compound; space group; method; remark; magnetic moment [μB/formula unit]
Rh2NbAl; No. 225; r2SCAN; -; 1.07
MoO3; No. 60; HSEsol; -; 0.00
PtMn; P4/mmm; r2SCAN+rVV10; -; 0.00
Li2ReBr4Cl2; No. 2; r2SCAN+rVV10; not the ground state; 3.00
Cu4MnTe2Se2; No. 5; PBEsol; another spin order may be lower; 3.01
Cu2ThO4; No. 88; r2SCAN; -; 0.00
FeCoNi2; No. 6; r2SCAN+rVV10; another spin order may be lower; 6.03
CaCoF6; No. 148; r2SCAN+U; the magnetic order is undecided; 1.00
KN3; No. 12; r2SCAN; -; 0.00
A-site-ordered perovskite CaCu3Cr4O12; -; r2SCAN; other calculations of this phase find no net moment; 5.0
Co3NiMn4; No. 229; LDA; -; 16.47
FePO4; No. 5; r2SCAN; -; 0.00
Be4BO4N; No. 160; r2SCAN; -; 0.00
InSn2S4; No. 166; r2SCAN+rVV10; -; 0.00
Rb2Cd(CO3)2; No. 166; r2SCAN; -; 0.00
KBiTe2; No. 141; rev-vdW-DF2; -; 0.00